At the BEEF-vdW level, BaAu2SnS2Se2 (C2, #5) shows a cell volume of 478.6 Å³ and a number of atoms in the cell of 16.
According to r2SCAN+rVV10, defect chalcopyrite HgGa2Te4 (I-4, #82) has a cell volume (14 atoms) of 445.3 Å³ and a volume per atom of 31.81 Å³.
At the rVV10 level, AlGaS2F2 (Pm, #6) shows a cell volume of 116.7 Å³ and a number of formula units Z of 1.
At the r2SCAN+D4 level, LaAg(IO3)4 (Cc) shows a cell volume of 2311 Å³ and a number of atoms in the cell of 144.
At the DFT (PBEsol) level, InAl3P3As (Pm, #6) shows a cell volume (8 atoms) of 177.2 Å³.
At the DFT (r2SCAN) level, ScHS (I41md, #109) shows a cell volume of 149.6 Å³ and a number of atoms in the cell of 12.
According to DFT (r2SCAN), WCr5 (Cmmm, #65) has a cell volume of 145.4 Å³ and a number of atoms in the cell of 12.
According to r2SCAN+rVV10, CsRbTl2Te2 (P-3m1, #164) has a cell volume (6 atoms) of 233.0 Å³ and a volume per atom of 38.84 Å³.
At the DFT (r2SCAN) level, Na2Pt (I4/mcm) shows a cell volume of 275.0 Å³ and a number of atoms in the cell of 12.
According to Hartree-Fock, Pb3PtS7Te (R3m, #160) has a cell volume (hexagonal axes, Z = 3) of 1123 Å³.
According to DFT (r2SCAN), rock-salt SrSe (Fm-3m) has a cell volume (8 atoms) of 247.6 Å³.
At the MACE-MPA-0+D3(BJ) (machine-learned potential) level, Mg2SeCl2 (P-3m1, #164) shows a cell volume (5 atoms) of 106.2 Å³.